Calculated properties

| Compound | Symmetry | Theory | E_f [eV/atom] |
|---|---|---|---|
| CuNiO2 | No. 141 | r²SCAN+U | -1.0 |
| TlSc2IO8 | Cmmm | r2SCAN | -1.9 |
| CsRbOsO4 | No. 82 | HSE06 | -1.3 |
| SrAu2BiSb | No. 11 | r²SCAN+rVV10 | -0.6 |
| Sn2NbTe6 | No. 1 | r²SCAN+rVV10 | -0.3 |
| ScAgZn2 | No. 225 | rSCAN | -0.3 |
| CaZn2Ga2N4 | Cm | PBEsol | -0.4 |
| Nb14IrPd | Cmmm | r2SCAN | -0.1 |
| FrPdTe | No. 12 | r²SCAN+rVV10 | -0.8 |
| BaSrAgSn | No. 216 | r2SCAN | -0.5 |
| ScNiB2 | Pnma | r2SCAN | -0.7 |
| C14H18 | P21/c | r²SCAN+rVV10 | 0.1 |